First-principles data

## SrPbTe2 [R-3m], (11-20) surface, 7.1 Å film
DFT-PBEsol results
remark: doubtful: it includes the strain energy of another functional's geometry
surface formation energy: 0.63 J m-2